demicheleite-(Br) (BiSBr) by PET-MAD-S 1.6+D3(BJ) (machine-learned potential) -> unit cell volume (Z = 4) 330.2 Å³
hexagonal NaAu₅In₆ (P6/mmm, No. 191) by r²SCAN -> unit cell volume 274.8 Å³, number of formula units Z 1, volume per atom 22.90 Å³
orthorhombic MnFeAl (Pnma, No. 62) by r²SCAN -> unit cell volume 157.8 Å³, number of formula units Z 4, volume per atom 13.15 Å³
rhombohedral VP₂S₆ (R3, No. 146) by PET-OMat-S+D3(BJ) (machine-learned potential) -> unit cell volume (hexagonal axes, Z = 3) 541.4 Å³, volume per atom 20.05 Å³
hexagonal AgMg₂ (P6₃/mmc, No. 194) by DFT-LDA -> unit cell volume 227.8 Å³, number of formula units Z 4
tetragonal TiCo₂Ge (P4/mmm, No. 123) by GGA-PBEsol -> unit cell volume (4 atoms) 48.61 Å³
tetragonal AcAgF₄ (P4/mmm, No. 123) by r²SCAN -> unit cell volume 101.7 Å³, number of atoms in the cell 6
orthorhombic ordered Al₀.₅Ga₁.₅SbBi (Fmm2, No. 42) by r²SCAN -> unit cell volume (32 atoms) 976.3 Å³